Simulation summary

We ran HSE06 hybrid DFT on Cu2SiTe2Se in Cmc21 and found that its unit-cell volume (24 atoms) is 587.3 Å³.

When hexagonal titanium selenide (TiSe) in P63/mmc is calculated with MACE-MPA-0 (machine-learned potential), the unit-cell volume (Z = 2) is 69.12 Å³.

When MnP-type AsMo in Pnma is calculated with r2SCAN+rVV10, the unit-cell volume (8 atoms) is 129.0 Å³ and the volume per atom is 16.12 Å³.

We ran r2SCAN+SOC on Cu4ZrS4 in I-42m and found that its unit-cell volume is 330.3 Å³ and its number of atoms in the cell is 18.

We ran PET-OMat-S (machine-learned potential) on ZnGeN2 in P3m1 and found that its unit-cell volume (4 atoms) is 47.83 Å³.

We ran r2SCAN meta-GGA on triclinic As4Br4Cl2F7ORb3 in P1 and found that its unit-cell volume is 590.3 Å³, its number of formula units Z is 1 and its volume per atom is 28.11 Å³.

When trigonal AsIn6N5 in P31m is calculated with r2SCAN meta-GGA, the unit-cell volume (Z = 1) is 207.0 Å³.

When cubic Sc-Ag-Ga compound ScAg2Ga in Fm-3m is calculated with r2SCAN meta-GGA, the unit-cell volume is 280.6 Å³, the number of atoms in the cell is 16 and the volume per atom is 17.54 Å³.

When trigonal vanadium platinum selenide (VPtSe4) in P-3m1 is calculated with PBE+D3(BJ), the unit-cell volume (6 atoms) is 120.2 Å³.

We ran GGA-PBEsol on tetragonal indium gallium antimonide (In4GaSb5) in I-4 and found that its unit-cell volume is 666.5 Å³ and its number of formula units Z is 2.

When AgCu2Se3 in Cc is calculated with r2SCAN meta-GGA, the unit-cell volume (Z = 4) is 523.4 Å³.

We ran SevenNet-l3i5 (machine-learned potential) on orthorhombic BrCs4F3 in Pmmm and found that its unit-cell volume (Z = 1) is 281.2 Å³.

We ran HSE06 hybrid DFT on Ni3(BO3)2 in Pnnm and found that its unit-cell volume (22 atoms) is 200.2 Å³.

We ran PET-OMAD-S (machine-learned potential) on trigonal BiSbSe6Sn3 in P312 and found that its unit-cell volume is 309.4 Å³ and its number of formula units Z is 1.

We ran r2SCAN meta-GGA on TaSiGe2 in P-4m2 and found that its unit-cell volume (Z = 1) is 93.30 Å³ and its volume per atom is 23.32 Å³.

When Tl2S5 in P212121 is calculated with r2SCAN+rVV10, the unit-cell volume (Z = 4) is 719.3 Å³.

When monoclinic O5OsSiSr in C2/c is calculated with r2SCAN meta-GGA, the unit-cell volume (Z = 4) is 397.4 Å³.

We ran MACE-MPA-0 (machine-learned potential) on CuGaSn2O6 in Pmm2 and found that its unit-cell volume (Z = 1) is 123.8 Å³.

We ran optPBE-vdW on TiAlN2 in R-3m and found that its unit-cell volume (hexagonal axes) is 109.5 Å³ and its number of formula units Z is 3.

When monoclinic Ag2HgS3SeSn in Cm is calculated with HSE06 hybrid DFT, the unit-cell volume is 411.3 Å³, the number of atoms in the cell is 16 and the volume per atom is 25.71 Å³.

We ran GGA-PBEsol on BaMn2As2 in I4/mmm and found that its unit-cell volume (10 atoms) is 209.4 Å³.

We ran HSE06 hybrid DFT on trigonal Br2ClTl3 in P-3m1 and found that its unit-cell volume (6 atoms) is 223.2 Å³.

We ran GGA-PBE on rhombohedral vanadium tantalum carbide (VTaC2) in R-3m and found that its unit-cell volume (hexagonal axes, 24 atoms) is 245.0 Å³ and its volume per atom is 10.21 Å³.

We ran SevenNet-0 (machine-learned potential) on tetragonal ruthenium silicide (RuSi2) in I4/mcm and found that its unit-cell volume is 172.7 Å³, its number of formula units Z is 4 and its volume per atom is 14.39 Å³.

We ran r2SCAN meta-GGA on cubic strontium iron antimonide (SrFe4Sb12) in Im-3 and found that its unit-cell volume is 785.7 Å³ and its number of formula units Z is 2.

When orthorhombic Mg-Pd-Ga compound Mg2Pd2Ga in Immm is calculated with r2SCAN meta-GGA, the unit-cell volume (Z = 2) is 173.2 Å³.

We ran r2SCAN meta-GGA on monoclinic Ag2CdSe2SiTe2 in Pm and found that its unit-cell volume is 455.6 Å³, its number of atoms in the cell is 16 and its volume per atom is 28.48 Å³.

When tetragonal Nb-W-Al compound NbW2Al5 in P4/mmm is calculated with PET-MAD-S 1.6 (machine-learned potential), the unit-cell volume is 123.8 Å³ and the number of atoms in the cell is 8.

We ran r2SCAN+rVV10 on Ta in Im-3m and found that its unit-cell volume (2 atoms) is 35.99 Å³.

When monoclinic Cl2La2O6SSe in Pm is calculated with MACE-MPA-0+D3(BJ) (machine-learned potential), the unit-cell volume (Z = 1) is 275.9 Å³.

We ran MS2 on cubic strontium ruthenium selenide (SrRuSe3) in Pm-3m and found that its unit-cell volume (Z = 1) is 119.8 Å³ and its volume per atom is 23.97 Å³.

We ran HSE06+D3 on orthorhombic Be4PoTe3 in Pmn21 and found that its unit-cell volume is 348.5 Å³, its number of atoms in the cell is 16 and its volume per atom is 21.78 Å³.